{"compound": "ordered Sn0.75Si1.25GeC", "space_group": "No. 6", "method": "PBEsol", "volume of the unit cell [Å³]": 267.7, "number of atoms in the cell": 16}
{"compound": "NiSSe", "space_group": "No. 198", "method": "r2SCAN", "unit cell volume (Z = 4) [Å³]": 191.5, "volume per atom [Å³]": 15.96}
{"compound": "niobium disulphide", "space_group": "No. 164", "method": "LDA", "unit cell volume [Å³]": 52.96, "number of formula units Z": 1, "volume per atom [Å³]": 17.65}
{"compound": "HfO6Sr2Ti", "space_group": "No. 87", "method": "PBEsol+U", "cell volume V [Å³]": 255.3, "number of formula units Z": 2}
{"compound": "orthorhombic indium vanadate", "method": "r2SCAN", "cell volume V [Å³]": 325.4, "number of formula units Z": 4}
{"compound": "Fe3V", "space_group": "No. 139", "method": "PBEsol", "remark": "doubtful", "unit cell volume (8 atoms) [Å³]": 90.55}
{"compound": "indium(III) antimonide", "method": "r2SCAN", "volume of the unit cell (Z = 4) [Å³]": 282.1, "volume per atom [Å³]": 35.26}
{"compound": "ordered Na0.75Li1.25S", "space_group": "No. 6", "method": "r2SCAN+D3(BJ)-ATM", "unit cell volume [Å³]": 209.0, "number of atoms in the cell": 12}
{"compound": "orthorhombic zinc silicon nitride", "method": "r2SCAN", "unit cell volume (16 atoms) [Å³]": 164.5, "volume per atom [Å³]": 10.28}
{"compound": "Mo3Se2Te6Zr", "space_group": "No. 156", "method": "vdW-DF2", "conventional cell volume (Z = 1) [Å³]": 351.8}
{"compound": "Li2HF", "space_group": "C2/m", "method": "LDA", "volume of the unit cell [Å³]": 186.6, "number of formula units Z": 6, "volume per atom [Å³]": 7.774}
{"compound": "Co2Te3V", "space_group": "No. 11", "method": "r2SCAN+rVV10", "volume of the unit cell [Å³]": 267.1, "number of atoms in the cell": 12, "volume per atom [Å³]": 22.26}
{"compound": "HoNiO3", "space_group": "Pnma", "method": "PBE+U", "volume of the unit cell [Å³]": 217.2, "number of formula units Z": 4, "volume per atom [Å³]": 10.86}
{"compound": "alpha-hafnium nitride iodide", "method": "r2SCAN+D4", "cell volume V [Å³]": 144.8, "number of formula units Z": 2}
{"compound": "B11 TiAg", "space_group": "P4/nmm", "method": "vdW-DF2", "volume of the conventional unit cell [Å³]": 75.68, "number of formula units Z": 2, "volume per atom [Å³]": 18.92}
{"compound": "Ag5MnO2", "space_group": "No. 166", "method": "r2SCAN", "cell volume (hexagonal axes) [Å³]": 353.5, "number of atoms in the cell": 24, "volume per atom [Å³]": 14.73}
{"compound": "Co4Ge6Mn", "space_group": "No. 164", "method": "r2SCAN", "unit cell volume [Å³]": 153.7, "number of atoms in the cell": 11}
{"compound": "In2ScN3", "space_group": "P-3m1", "method": "PBE", "cell volume [Å³]": 75.20, "number of atoms in the cell": 6}
{"compound": "C8La", "space_group": "No. 191", "method": "WC", "cell volume [Å³]": 100.5, "number of formula units Z": 1, "volume per atom [Å³]": 11.17}
{"compound": "Al3Co2Pt", "space_group": "No. 123", "method": "PBEsol", "volume of the unit cell (6 atoms) [Å³]": 73.68, "volume per atom [Å³]": 12.28}
{"compound": "GeSi3", "space_group": "Pmmn", "method": "r2SCAN", "cell volume [Å³]": 165.8, "number of formula units Z": 2}
{"compound": "C20H16Cl4Cu4P4", "space_group": "P-1", "method": "r2SCAN+D3(BJ)", "cell volume [Å³]": 590.5, "number of atoms in the cell": 48}
{"compound": "ordered Sr0.5Ca0.5MnO3", "space_group": "No. 20", "method": "r2SCAN+U", "volume of the unit cell [Å³]": 454.0, "number of atoms in the cell": 40}
{"compound": "gold monoiodide", "space_group": "No. 138", "method": "vdW-DF-C09", "conventional cell volume [Å³]": 243.5, "number of formula units Z": 4}
{"compound": "B2 MoTa", "method": "PBEsol", "unit-cell volume [Å³]": 32.68, "number of formula units Z": 1, "volume per atom [Å³]": 16.34}
{"compound": "Sc2Te", "space_group": "I4/mmm", "method": "r2SCAN+SOC", "unit cell volume [Å³]": 271.7, "number of atoms in the cell": 12}
{"compound": "ReTa2W3", "space_group": "No. 35", "method": "MACE-MPA-0 (machine-learned potential)", "volume of the conventional unit cell (Z = 2) [Å³]": 199.0}
{"compound": "ordered MgS0.5Te0.5", "space_group": "No. 156", "method": "PBEsol", "cell volume V (4 atoms) [Å³]": 109.9, "volume per atom [Å³]": 27.48}
{"compound": "F10Ge3Hf", "space_group": "No. 47", "method": "PBE", "cell volume V [Å³]": 174.6, "number of formula units Z": 1}
{"compound": "Al2CaCuGa", "space_group": "No. 107", "method": "SCAN+rVV10", "volume of the unit cell [Å³]": 181.5, "number of atoms in the cell": 10}
{"compound": "hafnium disulphide", "space_group": "No. 227", "method": "r2SCAN", "conventional cell volume [Å³]": 1111, "number of formula units Z": 16}
{"compound": "Sn2ZnZr6", "space_group": "No. 189", "method": "r2SCAN", "volume of the conventional unit cell (9 atoms) [Å³]": 199.6}